First-principles data

With r2SCAN + SOC, we obtain for electrons in CdSeO4 in Pmn21 a S (900 K, doping 1e+18 cm⁻³) of -504 uV/K, a S (900 K, doping 1e+19 cm⁻³) of -308 uV/K and a S (900 K, doping 1e+20 cm⁻³) of -133 uV/K.

With HSE06, we obtain for electrons trapped by the film itself in amorphous La–Si–O (18.2 at.% La, 18.2 at.% Si and 63.6 at.% O) (remark: this method missed its lab check; a learned potential made the glass) a standard deviation over sites of the vertical charge transition level above the VBM, charge -1 to 0 of 0.29 eV and a standard deviation over sites of the vertical charge transition level above the VBM, charge -2 to -1 of 1.29 eV.

Calculations on SrMoO2N in P4/mmm with r2SCAN yield an average volume per atom of 12.5 Å^3/atom.

With HSE06, we obtain for Nb₂WHfO₈ in Cmmm (remark: doubtful) a calculated energy gap of 0.47 eV.

Calculations on DyFeGe₂O₇ in C2/m with HSE06 (remark: 4f moments left out) yield a highest Fe on-site moment magnitude within atom-centered spheres of 4.05 μB.

Calculations on NaMnZr2F11 in C2/m with r2SCAN + SOC yield a MCA constant of 0.014 MJ/m³ and a MCA energy of 0.019 meV per magnetic atom.

With PET-OMat-S (machine-learned potential), we obtain for Ti₃Si₄C₇ in R3m ((10-10)-plane biaxial strain: +1%) an average volume per atom of 11.9 Å^3/atom.

With r2SCAN+rVV10 shifted to the HSE06 gap, we obtain for C₅H₅N₆NaO in P2₁/c a zero-frequency electronic refractive index of 1.76, an optical dielectric constant of 3.09, a refractive index n (λ = 589 nm) of 1.80, a Δn (long-wavelength limit) of 0.455, a birefringence (λ = 589 nm) of 0.514 and an Abbe's number of 22.

Calculations on Ba₃Pt₈Au in R3m with r2SCAN yield a formation enthalpy of -0.65 eV atom⁻¹.

With HSE06, we obtain for Y₆ZrO₁₂ (21-31) in R-3 (outermost layer 2 O (out of 3 O), subsurface O, 2 O, Y, Y, Y₂Zr, Y, Y, 2 O, O, 3 O and 3 O, from the bulk band edges) an E_vac − E_VBM of 6.55 eV.

Calculations on the point defect La_Ca in CaSi(BO₃)₂ in R-3 with HSE06 yield a (0/+1) level relative to the valence band maximum of 6.64 eV, a (0/+1) level's depth below the conduction band minimum of 1.22 eV, a (-1/0) level relative to the valence band maximum of 6.71 eV, a (-1/0) level's depth below the conduction band minimum of 1.14 eV, a (-2/-1) level relative to the valence band maximum of 7.28 eV and a (-2/-1) level's depth below the conduction band minimum of 0.57 eV.

Calculations on La2In8Ga in P4/mmm with r2SCAN yield an ε′(633 nm) of -18 and a dielectric loss factor ε″ at 633 nm wavelength of 21.

Calculations on ZrCu₄Si₂ in P4₂/mnm with anisotropic Eliashberg theory in r2SCAN yield a Tc (anisotropic Eliashberg, r2SCAN, any SOC correction included) of 0.0 K.

With HSE06, we obtain for Ni₅O₄(AsO₄)₂ in C2 a calculated Eg^dir of 1.57 eV.

With HSE03, we obtain for Hf₂TiCrN₄ (100) in I-4m2 (8.8 Å thick film) a net magnetization of 0.43 μ_B/atom.

Calculations on Cs₃La₂BiTe₆ in C2/m with r2SCAN+rVV10 yield an average partial charge on cesium by Bader partitioning of 0.76 e, an average partial charge on lanthanum by Bader partitioning of 1.76 e, an average partial charge on bismuth by Bader partitioning of 0.92 e and an average partial charge on tellurium by Bader partitioning of -1.12 e.